Simulation summary

| Crystal | Space group | Theory | Result |
|---|---|---|---|
| Ga2CS | I-42d, no. 122 | HSE06 hybrid DFT | volume of the unit cell (Z = 4) 253.0 Å³ |
| Fe2N | P-1, no. 2 | r2SCAN meta-GGA | volume of the unit cell 122.6 Å³; number of atoms in the cell 12 |
| VScGe | P4/nmm, no. 129 | r2SCAN meta-GGA | cell volume 102.1 Å³; number of formula units Z 2; volume per atom 17.01 Å³ |
| Al6Ru3Ti2Hf | Imm2, no. 44 | DFT (PBEsol) | cell volume V (Z = 2) 350.7 Å³; volume per atom 14.61 Å³ |
| InBi2O6 | P42/mnm, no. 136 | r2SCAN meta-GGA | unit cell volume (18 atoms) 252.0 Å³ |
| Sc6Ga2N | Fm-3m | HSE06 hybrid DFT | cell volume V (Z = 4) 679.3 Å³ |
| TiTa2Nb5C4 | P3m1 | SevenNet-l3i5 (machine-learned potential) | unit cell volume (Z = 1) 169.6 Å³ |
| beta-SiC | - | CAM-B3LYP | volume of the conventional unit cell 82.16 Å³; number of atoms in the cell 8 |